formula & symmetry & functional & G [GPa] & Young's modulus [GPa] & Poisson's ratio σ & theoretical density [g/cm^3] & modulus of hydrostatic compression [GPa] & universal anisotropy factor A$_{U}$ \\
\hline
SnTiZrC & P$\bar{3}$m1 & r²SCAN & 92.0 & 226 & 0.23 & 6.80 & 139 & 0.05 \\
C10H8O6Zn & C2/c & r²SCAN+rVV10 & 6.0 & 15.9 & 0.32 & 1.92 & 12.6 & 7.9 \\